| compound | symmetry | functional | result |
|---|---|---|---|
| CsPbI3 | P4/mbm | PET-OMat-S+D3(BJ) (machine-learned potential) | volume of the unit cell (10 atoms) 480.1 Å³ |
| Pb3Sb4O13 | R3m | r2SCAN | volume of the unit cell (hexagonal axes, 60 atoms) 864.0 Å³ |
| B₂Ni₃Pd₂ | C2/m | PBEsol | volume of the unit cell (Z = 2) 142.0 Å³; volume per atom 10.15 Å³ |
| ordered Ba₀.₅Sr₁.₅CuAsO | Pm | MACE-MPA-0 (machine-learned potential) | volume of the unit cell 223.9 Å³; number of atoms in the cell 10 |
| ErGeI₂Tm | R3m | r2SCAN+rVV10 | volume of the unit cell (hexagonal axes) 468.8 Å³; number of atoms in the cell 15 |
| As₂HgK₂Na₂ | R-3m | PET-MAD-S 1.6 (machine-learned potential) | volume of the unit cell (hexagonal axes) 702.5 Å³; number of formula units Z 3 |
| chalcopyrite zinc tin arsenide | I-42d | PBE | volume of the unit cell 419.7 Å³; number of formula units Z 4; volume per atom 26.23 Å³ |
| TaTi2Al6 | C222 | MACE-MPA-0 (machine-learned potential) | volume of the unit cell 300.1 Å³; number of atoms in the cell 18 |